Calculated properties

CaCo2C2 [I4/mmm] | DFT-r2SCAN | convex hull distance ΔE_hull 105 meV per atom | cohesive energy 5.39 eV atom⁻¹ | DOS at EF 0.22 per eV per atom | bare Sommerfeld coefficient 2.60 mJ/(mol K²) | D_calc 5.33 g/cm³
YPd3Cu2 [P6/mmm] | DFT-r2SCAN | convex hull distance ΔE_hull 126 meV per atom | cohesive energy 4.50 eV atom⁻¹ | DOS at EF 0.46 per eV per atom | bare Sommerfeld coefficient 6.48 mJ/(mol K²) | D_calc 8.96 g/cm³
HfPd6Cu2 [C2/m] | DFT-r2SCAN | convex hull distance ΔE_hull 75 meV per atom | cohesive energy 4.70 eV atom⁻¹ | DOS at EF 0.33 per eV per atom | bare Sommerfeld coefficient 7.02 mJ/(mol K²) | D_calc 11.83 g/cm³ | SOC-corrected formation energy -0.393 eV atom⁻¹
LaIrP [I41md] | DFT-r2SCAN | convex hull distance ΔE_hull 36 meV per atom | cohesive energy 6.14 eV atom⁻¹ | DOS at EF 0.53 per eV per atom | bare Sommerfeld coefficient 3.75 mJ/(mol K²) | D_calc 9.71 g/cm³ | SOC-corrected formation energy -1.315 eV atom⁻¹